{"compound": "Fr₂LiCrCl₆", "space_group": "P3̄m1", "method": "r2SCAN+U+rVV10", "Weiss temperature [K]": -4.6}
{"compound": "LiCo2P3O10", "space_group": "P21/m", "method": "r2SCAN+U", "Weiss temperature [K]": 2.2}
{"compound": "C₁₄H₂₈CoN₂O₁₆P₄", "space_group": "P1̄", "method": "r2SCAN+rVV10", "Weiss temperature [K]": -0.23}
{"compound": "BaCoCr2O8", "space_group": "C2/m", "method": "r2SCAN+U", "Weiss temperature [K]": 6.0}
{"compound": "Sr₆Gd₂Al₄O₁₅", "space_group": "C2", "method": "r²SCAN", "Weiss temperature [K]": -0.008}
{"compound": "Sr₃MnTi₂O₉", "space_group": "P3̄m1", "method": "r2SCAN+U", "Weiss temperature [K]": -59}
{"compound": "NbCoNi₂", "space_group": "Amm2", "method": "r²SCAN", "remark": "The state that began with all its spins parallel has lost its moments, and lies 14 meV per spin above this order in r2SCAN, which is far less than parallel spins do in the model. So its spins don't follow the model, and none of these values can be relied on", "Weiss temperature [K]": -219}
{"compound": "NaFe₂Mo₃O₁₂", "space_group": "P1̄", "method": "r2SCAN+U", "Weiss temperature [K]": -0.32}